Simulation summary

According to r2SCAN, Ti4PdCu (P4/mmm) (remark: metallic, and in good metals electrons carry most of the heat) has a K/μ of 2.44, a vl of 5.86 km/s, a transverse sound velocity of 3.02 km/s, a vm of 3.38 km/s, a TD of 403 K and a theoretical minimum κL of 1.1 W m⁻¹ K⁻¹.
According to r2SCAN, Mo3Cr5 (Cmmm) has a reflectance at a wavelength of 450 nm of 60 %, a reflectance at a wavelength of 550 nm of 59 %, a reflectance at a wavelength of 633 nm of 58 % and a reflectance at a wavelength of 650 nm of 59 %.
According to HSE06, MnInAlS4 (I-4) has a calculated smallest direct gap of 3.27 eV and a calculated band gap in the presence of spin-orbit coupling of 3.27 eV.
At the r2SCAN level, amorphous Co47Fe34B19 (remark: a learned potential made the glass; this method failed its lab check) shows a phonon thermal conductivity at 300 K of 0.95 W m⁻¹ K⁻¹.
At the r2SCAN+rVV10 level, Y6CTe3Se2 (C2/m) shows a mean Bader charge on yttrium atoms of 1.68 e, a mean Bader charge on carbon atoms of -2.54 e, a mean Bader charge on tellurium atoms of -1.42 e and a mean Bader charge on selenium atoms of -1.63 e.
According to r2SCAN, ReIr (Pmma) has a volume per atom of 14.3 Å^3/atom.
According to r2SCAN+rVV10, Sm3Ni6Sb5 (Pmmn) (remark: 4f moments left out) has a magnetic moment of 0.00 μB/atom.
According to r2SCAN, Sr3Au4Ga4 (Immm) has a shear modulus μ of 20.8 GPa, an elastic modulus (E) of 56.1 GPa, a Poisson ratio of 0.35, a D_calc of 8.47 g cm⁻³, an inverse volume compressibility of 60.2 GPa and an AU of 0.51.
At the PET-MAD-S 1.6 (machine-learned potential) level, CaMg8Rh4 (I4/mmm) shows a Hill-averaged shear modulus GH of 35.96 GPa, an aggregate Young's modulus Y (VRH) of 92.71 GPa, an elastic stiffness c11 of 148.6 GPa, an elastic stiffness c12 of 40.72 GPa, an elastic stiffness c13 of 27.87 GPa and an elastic stiffness c33 of 168.8 GPa.
At the PBEsol level, CoPdNi (P3m1) shows a D(E) averaged from about 0.4 eV below to about 0.4 eV above EF of 1.195 states/eV per atom, a spin polarization near the Fermi level of -60.32 % and a largest on-site spin moment of 1.852 Bohr magnetons.
According to r2SCAN, potassium silicide (I4_1/acd) (evaluated at temperature T = 300 K) has an intragranular κ_lat along the a axis (grain size 100 nm) of 0.62 W m⁻¹ K⁻¹, a single-grain lattice thermal conductivity κl (b axis, 100 nm grain) of 0.62 W m⁻¹ K⁻¹ and a lattice contribution to the thermal conductivity along c within one grain of size 100 nm of 0.55 W m⁻¹ K⁻¹.
According to HSE06 + spin-orbit coupling, Sr2SnTe3 (Immm) has an intrinsic electrical conductivity divided by the relaxation time at 900 K of 0.0025 ×10¹⁸ per Ω m s.
At the r2SCAN+rVV10 level, La4SiTe2Se (P2/m) shows an EFG Vzz (Si) of 0.30 ×10²¹ V/m², an EFG asymmetry (Si) of 0.59, an EFG Vzz (Se) of -1.61 ×10²¹ V/m² and an EFG asymmetry (Se) of 0.06.
At the r2SCAN+rVV10 level, Sb8Te9 (R-3m) shows an average frequency weighted by the Sb partial VDOS of 91 cm^-1 and an average frequency weighted by the Te partial VDOS of 89 cm^-1.
According to SevenNet-l3i5 (machine-learned potential), K2HfTaO6 (Fm-3m) has a lowest zone-center optical phonon frequency (negative if imaginary) of 133.0 cm^-1.
At the r2SCAN level, the (11-20) face of Al3O3(PO4) (R3m) (AlO termination above O) shows an occupied surface-state level above the bulk VBM of 1.08 eV, a depth of empty surface states below the conduction band minimum of 1.20 eV and an isotropic surface stress f (tensile positive) of 5.4 N/m.
According to r2SCAN, MgZnSeS (P3m1) has a calculated energy gap of the non-polar reference of 0.82 eV.
At the r2SCAN+rVV10 with HSE06 band edges level, a Bi2O2Se (112) (I4/mmm)/Sr2ZnN2 (110) (I4/mmm) stack shows a valence band offset ΔEv (positive if lower in Sr2ZnN2) of -0.48 eV.
At the MACE-MPA-0 (machine-learned potential) level, SrCaIr4Ge4 (Cmmm) shows a lowest zone-center optical phonon frequency (negative if imaginary) of 72.10 cm^-1.
At the r2SCAN+rVV10 level, SrCa5O6 (C2/m) shows a D_calc of 3.74 g cm⁻³, a formation energy with respect to competing phases of 19 meV atom⁻¹ and a cohesive energy (E_coh) of 5.73 eV/atom.
At the r2SCAN level, ErCoSn (Pnma) shows a shear modulus μ of 51.5 GPa, an elastic modulus (E) of 127 GPa, a Poisson ratio of 0.24, a D_calc of 9.36 g cm⁻³, an inverse volume compressibility of 79.3 GPa and an AU of 0.20.
According to r2SCAN, YSc5 (Cm) (remark: metallic, and in good metals electrons carry most of the heat) has a K/μ of 1.56, a vl of 5.47 km/s, a transverse sound velocity of 3.22 km/s, a vm of 3.57 km/s, a TD of 357 K and a theoretical minimum κL of 0.75 W m⁻¹ K⁻¹.
According to r2SCAN+U, GeVMoO6 (Pc) has a volume per atom of 10.2 Å^3/atom.
At the r2SCAN with HSE06 band edges level, a CrSi/Si (110) Schottky contact, with Ag segregated at the interface (remark: this method failed its lab check) shows an Ec − EF at the interface of 0.55 eV and an EF − Ev at the interface of 0.57 eV.